First-principles data

1. V4Ta2TiZrGe4 (space group Pmm2, No. 25), superlattice with 1/1 periodicity: DFT (LDA) (remark: doubtful: it includes the strain energy of another functional's geometry) formation energy from the elements -0.5 eV per atom
2. Li2K2SeTe (space group P4mm, No. 99): DFT (LDA) formation energy from the elements -1.2 eV per atom